DFT results

YAgW2O8 (C2/m) was studied in GGA-PBEsol, where its unit cell volume equals 598.8 Å³ and its number of atoms in the cell equals 48.
Within r2SCAN+D3(BJ), In2Bi2SSeTe4 (Cm) is found to have a unit cell volume (20 atoms) of 619.3 Å³ and a volume per atom of 30.97 Å³.
Li2RaPbSe4 (I-42m) was studied in MS0, where its unit cell volume (Z = 2) equals 460.2 Å³ and its volume per atom equals 28.76 Å³.
NiSi (Pmmn) was studied in MACE-MPA-0 (machine-learned potential) (remark: doubtful), where its unit cell volume equals 46.13 Å³, its number of formula units Z equals 2 and its volume per atom equals 11.53 Å³.
LiCuZrTe3 (C2/m) was studied in r²SCAN, where its unit cell volume equals 645.1 Å³, its number of atoms in the cell equals 24 and its volume per atom equals 26.88 Å³.
Within GGA-PBEsol, Al7P3AsSb3 (Imm2) is found to have a unit cell volume of 539.1 Å³ and a number of formula units Z of 2.
Within SevenNet-0 (machine-learned potential), AgGeSiAsP2 (P1) (remark: doubtful: it relaxed to a cell whose proportions differ from the given one's by over 8%) is found to have a unit cell volume of 258.1 Å³, a number of atoms in the cell of 12 and a volume per atom of 21.51 Å³.
In2TeSe (P-6m2) was studied in MACE-MPA-0+D3(BJ) (machine-learned potential), where its unit cell volume equals 259.3 Å³, its number of formula units Z equals 2 and its volume per atom equals 32.41 Å³.